DFT results

crystal; symmetry; method; total magnetic moment per formula unit [μB]
TlMnO2; P-1; r2SCAN+U; 0.00